hexagonal WC [P-6m2] was studied in r²SCAN, where its unit cell volume equals 20.77 Å³ and its number of atoms in the cell equals 2.
SbGa2N2As [I-4m2] was studied in PBE, where its unit-cell volume (12 atoms) equals 213.7 Å³ and its volume per atom equals 17.81 Å³.
YAuCd [P4/mmm] was studied in OFR2, where its unit cell volume (Z = 2) equals 129.9 Å³.
Within r²SCAN, InGaAl2O6 [R3m] is found to have a unit cell volume (hexagonal axes) of 308.8 Å³, a number of formula units Z of 3 and a volume per atom of 10.29 Å³.
Pb2SSe [R-3m] was studied in MACE-MPA-0 (machine-learned potential), where its conventional cell volume (hexagonal axes) equals 344.6 Å³ and its number of formula units Z equals 3.
CsFeSiO₄ [P6₃] was studied in r2SCAN+U, where its unit cell volume equals 240.9 Å³ and its number of atoms in the cell equals 14.
Within PBEsol+D3, sphalerite (ZnS) is found to have a volume of the unit cell (Z = 4) of 153.1 Å³ and a volume per atom of 19.14 Å³.
Within PBEsol, HgSnSe [P3m1] is found to have a cell volume (Z = 1) of 78.81 Å³.
Nb₃S₂ [I4/mmm] was studied in r²SCAN, where its unit cell volume equals 181.4 Å³ and its number of atoms in the cell equals 10.
Within r²SCAN, YHf2N3 [P-3m1] is found to have a unit cell volume (Z = 1) of 74.58 Å³.
Within vdW-DF-cx, Sn₃C₅ [P-43m] is found to have a conventional cell volume (8 atoms) of 104.3 Å³ and a volume per atom of 13.04 Å³.
Within rev-vdW-DF2, Nb₂N [P-3m1] is found to have a unit-cell volume of 40.92 Å³ and a number of atoms in the cell of 3.